DFT results

C10H32CoN6O16S2 in P-1 was studied in r2SCAN+U+rVV10, where its electrons per atom (filled shells, N 2p) equals 3.6, its band centre from the valence band top (filled shells, N 2p) equals -5.36 eV, its electrons per atom (filled shells, H 1s) equals 0.5, its band centre from the valence band top (filled shells, H 1s) equals -6.96 eV, its electrons per atom (filled shells, Co 3d) equals 7.2 and its band centre from the valence band top (filled shells, Co 3d) equals -2.00 eV.
Within r2SCAN, La2FeNiGe4 in Amm2 is found to have an electrons per atom (filled shells, Ni 3d) of 8.9, a band centre from the Fermi level (filled shells, Ni 3d) of -2.13 eV, an electrons per atom (filled shells, Ge 4s) of 1.4, a band centre from the Fermi level (filled shells, Ge 4s) of -8.83 eV, an electrons per atom (filled shells, Ge 4p) of 2.8 and a band centre from the Fermi level (filled shells, Ge 4p) of -3.02 eV.
GeO2N in Pm was studied in r2SCAN+rVV10, where its electrons per atom (filled shells, N 2p) equals 3.0 and its band centre from the valence band top (filled shells, N 2p) equals -3.83 eV.
Y2AgZn16 in R3m was studied in r2SCAN, where its electrons per atom (filled shells, Y 4d) equals 3.0, its band centre from the Fermi level (filled shells, Y 4d) equals -2.09 eV, its electrons per atom (filled shells, Ag 4d) equals 9.8, its band centre from the Fermi level (filled shells, Ag 4d) equals -5.36 eV, its electrons per atom (filled shells, Zn 3d) equals 10 and its band centre from the Fermi level (filled shells, Zn 3d) equals -7.75 eV.
Within r2SCAN+rVV10, C7H6N2O2S in Pna21 is found to have an electrons per atom (filled shells, C 2p) of 2.7, a band centre from the valence band top (filled shells, C 2p) of -5.21 eV, an electrons per atom (filled shells, H 1s) of 0.6, a band centre from the valence band top (filled shells, H 1s) of -6.54 eV, an electrons per atom (filled shells, O 2p) of 4.3 and a band centre from the valence band top (filled shells, O 2p) of -4.20 eV.
CaSc2Pd4Ga in R-3m was studied in r2SCAN, where its electrons per atom (filled shells, Ga 4p) equals 2.6 and its band centre from the Fermi level (filled shells, Ga 4p) equals -3.11 eV.
Within r2SCAN+U, Sn2VF6 in C2/c is found to have an electrons per atom (filled shells, Sn 5s) of 1.7, a band centre from the valence band top (filled shells, Sn 5s) of -5.14 eV, an electrons per atom (filled shells, Sn 5p) of 0.9, a band centre from the valence band top (filled shells, Sn 5p) of -5.59 eV, an electrons per atom (filled shells, V 3d) of 3.4 and a band centre from the valence band top (filled shells, V 3d) of -0.59 eV.
SrAgGa in C2/m was studied in r2SCAN, where its electrons per atom (filled shells, Ag 4d) equals 9.8, its band centre from the Fermi level (filled shells, Ag 4d) equals -4.91 eV, its electrons per atom (filled shells, Ga 4s) equals 1.4, its band centre from the Fermi level (filled shells, Ga 4s) equals -6.08 eV, its electrons per atom (filled shells, Ga 4p) equals 2.8 and its band centre from the Fermi level (filled shells, Ga 4p) equals -1.88 eV.
Within r2SCAN, RbZnP3O9 in R32 is found to have an electrons per atom (filled shells, Rb 4p) of 6.0, a band centre from the valence band top (filled shells, Rb 4p) of -8.16 eV, an electrons per atom (filled shells, Zn 3d) of 10, a band centre from the valence band top (filled shells, Zn 3d) of -2.94 eV, an electrons per atom (filled shells, P 3p) of 1.1 and a band centre from the valence band top (filled shells, P 3p) of -5.56 eV.
Within r2SCAN+rVV10, SrHgRe2O8 in C2/m is found to have an electrons per atom (filled shells, Hg 5d) of 10, a band centre from the valence band top (filled shells, Hg 5d) of -3.85 eV, an electrons per atom (filled shells, Re 5d) of 3.8, a band centre from the valence band top (filled shells, Re 5d) of -5.63 eV, an electrons per atom (filled shells, O 2p) of 4.7 and a band centre from the valence band top (filled shells, O 2p) of -3.47 eV.
Sr4BiPI2 in P2/m was studied in r2SCAN+rVV10, where its electrons per atom (filled shells, I 5p) equals 5.7 and its band centre from the valence band top (filled shells, I 5p) equals -4.29 eV.
Hf3CoB7 in Cmcm was studied in r2SCAN, where its electrons per atom (filled shells, Hf 5d) equals 3.0, its band centre from the Fermi level (filled shells, Hf 5d) equals -3.88 eV, its electrons per atom (filled shells, Co 3d) equals 7.8, its band centre from the Fermi level (filled shells, Co 3d) equals -2.72 eV, its electrons per atom (filled shells, B 2p) equals 2.5 and its band centre from the Fermi level (filled shells, B 2p) equals -5.32 eV.